Computed values

crystal; space group; theory; remark; result; experiment
Ba1 In2 P2; P2_1/m; r2SCAN+rVV10; -; "energy above hull (E_hull) 0.0 meV per atom; cohesive energy of the solid 3.69 eV per atom; crystallographic density D_x 5.24 g/cm3"; -
As4 Hg9 O16; R3c; DFT (r2SCAN); -; "energy above hull (E_hull) 1 meV per atom; cohesive energy of the solid 2.98 eV per atom; crystallographic density D_x 8.85 g/cm3; heat of formation with spin-orbit effects included -0.874 eV per atom"; -
Br6 Cs1 Rb2 Y1; P2_1/c; r2SCAN+rVV10; -; "energy above hull (E_hull) 38 meV per atom; cohesive energy of the solid 3.65 eV per atom; crystallographic density D_x 3.69 g/cm3"; -
Sr2MgWO6; Fm-3m; DFT (r2SCAN); -; "energy above hull (E_hull) 6 meV per atom; cohesive energy of the solid 6.04 eV per atom; crystallographic density D_x 6.43 g/cm3; heat of formation with spin-orbit effects included -3.008 eV per atom"; -
K3Np(PO4)2; P21/m; DFT (r2SCAN); -; "energy above hull (E_hull) 0.0 meV per atom; cohesive energy of the solid 5.35 eV per atom; crystallographic density D_x 4.48 g/cm3; heat of formation with spin-orbit effects included -2.730 eV per atom"; -
C18H24Cl2N4O2; P-1; r2SCAN+rVV10; -; "energy above hull (E_hull) 121 meV per atom; cohesive energy of the solid 4.72 eV per atom; crystallographic density D_x 1.48 g/cm3"; -
Pm2O3; C2/m; DFT (r2SCAN); 4f levels left out; "energy above hull (E_hull) 11 meV per atom; crystallographic density D_x 7.31 g/cm3"; density = 7.48 g/cm³ (B-form (monoclinic))
Br6 Cs2 Pb1 Zn1; Fm-3m; r2SCAN+rVV10; -; "energy above hull (E_hull) 48 meV per atom; cohesive energy of the solid 2.97 eV per atom; crystallographic density D_x 4.94 g/cm3; heat of formation with spin-orbit effects included -1.420 eV per atom"; -
Br1 F2 Na1; P6_3/mmc; DFT (r2SCAN); -; "energy above hull (E_hull) 39 meV per atom; cohesive energy of the solid 2.82 eV per atom; crystallographic density D_x 3.23 g/cm3"; -
C12H11F3N6; P-1; r2SCAN+rVV10; -; "energy above hull (E_hull) 324 meV per atom; cohesive energy of the solid 4.88 eV per atom; crystallographic density D_x 1.48 g/cm3"; -
Al2 Ge1 Mg1 O6; C2/c; DFT (r2SCAN); -; "energy above hull (E_hull) 116 meV per atom; cohesive energy of the solid 5.70 eV per atom; crystallographic density D_x 3.67 g/cm3"; -
C30H28CuN8O6S2; P-1; r2SCAN+rVV10; -; "energy above hull (E_hull) 301 meV per atom; cohesive energy of the solid 4.93 eV per atom; crystallographic density D_x 1.59 g/cm3"; -